Computed values

| crystal | space group | method | remark | result |
|---|---|---|---|---|
| ordered In₀.₃₇₅Al₀.₃₇₅Ga₀.₂₅As | No. 6 | LDA | - | volume of the conventional unit cell 384.6 Å³; number of atoms in the cell 16; volume per atom 24.04 Å³ |
| CsInBr4 | I-4 | r²SCAN | - | volume of the conventional unit cell (12 atoms) 465.1 Å³; volume per atom 38.76 Å³ |
| K₅CoO₂S | No. 123 | r2SCAN+rVV10 | - | unit-cell volume 233.4 Å³; number of formula units Z 1 |
| manganese iridium oxide MnIrO₄ | No. 109 | r²SCAN | - | conventional cell volume (24 atoms) 238.6 Å³ |
| radium hafnium sulfide RaHfS₃ | No. 140 | r2SCAN+rVV10 | - | unit cell volume (20 atoms) 499.4 Å³; volume per atom 24.97 Å³ |
| strontium titanium ruthenium oxide Sr₂TiRuO₆ | No. 87 | PBE | doubtful | volume of the conventional unit cell 247.4 Å³; number of atoms in the cell 20 |
| Sc₃Ti₃FeBiSb | No. 174 | r²SCAN | - | unit cell volume 185.0 Å³; number of formula units Z 1; volume per atom 20.56 Å³ |
| ZnSn2Se3 | I4/mmm | PBEsol | - | volume of the unit cell 290.4 Å³; number of formula units Z 2; volume per atom 24.20 Å³ |
| Pb₂TeBr₂ | No. 166 | rev-vdW-DF2 | - | unit cell volume (hexagonal axes) 527.4 Å³; number of atoms in the cell 15 |
| In₄Al₂P₅As | No. 156 | PET-OMAD-S (machine-learned potential) | - | unit-cell volume (Z = 1) 289.1 Å³ |
| InSbSTe2 | R3m | MACE-MPA-0+D3(BJ) (machine-learned potential) | - | unit cell volume (hexagonal axes) 418.0 Å³; number of atoms in the cell 15 |
| cesium copper hafnium selenide CsCuHfSe₃ | No. 63 | r²SCAN | - | volume of the conventional unit cell 640.1 Å³; number of formula units Z 4 |
| InGa₂NAs₂ | No. 8 | PBEsol | - | volume of the unit cell 237.0 Å³; number of atoms in the cell 12 |
| NaBa3BiO6 | R-3c | LDA | - | unit cell volume (hexagonal axes) 1102 Å³; number of atoms in the cell 66; volume per atom 16.70 Å³ |
| Hf-Pt-Zn compound HfPtZn | No. 11 | r²SCAN | - | conventional cell volume 102.2 Å³; number of atoms in the cell 6 |
| cadmium antimonide CdSb | No. 61 | AM05 | - | unit cell volume (16 atoms) 458.1 Å³; volume per atom 28.63 Å³ |